First-principles data

compound & space group & case & functional & remark & result & expt. \\
\hline
CrB-type manganese monoboride & - & - & PBEsol & - & current weighted mean free path at 300 K 5.2 nm; currents spin polarisation towards the majority -2 % & - \\
SrNdAgS₃ & C2/m & - & r²SCAN & 4f levels left out & energy above hull 9 meV/atom; density 4.93 g/cm³ & - \\
wurtzite indium nitride & - & - & HSE06 & - & calculated least direct gap 0.72 eV & band gap 0.7 eV (approximate) \\
SrRh₂GeAs & I4mm & - & r²SCAN & - & electrons per atom (filled shells, As 4s) 1.6; band centre from the Fermi level (filled shells, As 4s) -12.16 eV; electrons per atom (filled shells, As 4p) 3.7; band centre from the Fermi level (filled shells, As 4p) -4.39 eV & - \\
AgRhGeS₄ & Imma & - & r2SCAN + SOC & The undoped crystal's own electrons and holes change the coefficient by 10 μV/K or more up to 10¹⁹ per cm³ at 900 K, and the second set's often at heavier doping and lower temperature too. Those values hang on the gap, and on giving electrons and holes the same relaxation time. r2SCAN usually makes a gap too narrow. HSE06 gives these bands a gap of 1.52 eV & undoped Seebeck coefficient (a, 600 K) -718 μV/K; undoped Seebeck coefficient (a, 900 K) -521 μV/K; undoped Seebeck coefficient (b, 600 K) -20 μV/K; undoped Seebeck coefficient (b, 900 K) -167 μV/K; undoped Seebeck coefficient (c, 600 K) -493 μV/K; undoped Seebeck coefficient (c, 900 K) -357 μV/K & - \\
Hf2ON2 & P1 & - & an optimally tuned hybrid (PBE-based, with a spin-orbit correction) & - & calculated excess of the least direct gap over the band gap, by the optimally tuned hybrid 0.18 eV & - \\
tetragonal sodium alanate & - & - & optB86b-vdW & - & energy of formation -0.2 eV per atom & formation enthalpy -115.5 kJ/mol, or -0.1995 eV/atom (298 K) \\
magnesium orthotellurate & R3̄ & N_O defect, at (0.03, 0.19, 0.88), Wyckoff 18f, defect E_form minimized over allowed chemical potentials & r2SCAN with HSE06 band edges & - & formation energy with Fermi level at valence band top (charge +1) 2.99 eV; formation energy with Fermi level at valence band top (charge 0) 4.41 eV; formation energy with Fermi level at valence band top (charge -1) 7.16 eV & - \\
Ag6Si2O7 & C2/m & - & r²SCAN & - & calculated band gap 0.5 eV & - \\
Zr₂Zn₂Ga & C2/m & - & r²SCAN & - & states at the Fermi level per eV per atom of its element (Zr 4d) 0.83; states at the Fermi level per eV per atom of its element (Zn 3d) 0.018; states at the Fermi level per eV per atom of its element (Ga 4s) 0.009; states at the Fermi level per eV per atom of its element (Ga 4p) 0.14 & - \\
Rb₂Gd₂Te₃S & P3m1 & - & r2SCAN+rVV10 & - & electron mass (in the ab plane) 0.57 m_e; electron mass (along c) 0.99 m_e & - \\
CuNiSe₄ & C2/m & - & r²SCAN & - & permittivity at 633 nm (ε1) -16; permittivity at 633 nm (ε2) 20 & - \\